| crystal | space group | case | theory | result |
|---|---|---|---|---|
| RbSn2Br5 | I4/mcm, tetragonal | - | r2SCAN+rVV10 | E_form -1.16 eV/atom |
| Ca3Mg2In9 | Immm, orthorhombic | - | r²SCAN | E_form -0.39 eV/atom |
| ZrSe2 | R-3m, rhombohedral | holes | HSE06 with spin–orbit coupling | maximum power factor per unit relaxation time (PF/τ) for Seebeck magnitudes ≥ 100 μV/K at 300 K 6.6 ×10¹⁰ W/(m K² s) |
| TaSi2C3 | Cm, monoclinic | neutral C on the Si site (C_Si) (site 4 of 4), 36-atom supercell | HSE | density of electronic states g(E) within roughly 0.4 eV on either side of the Fermi level 0.163 states/eV per atom |